Calculated properties

compound, space group, method, result
Sc4Al3Sn, Pmm2, r2SCAN, mean Sc Bader volume 13.5 Å³; mean Al Bader volume 28.2 Å³; mean Sn Bader volume 36.7 Å³
SrCaAg2As2, P-3m1, LDA, V/N 22 Å3/atom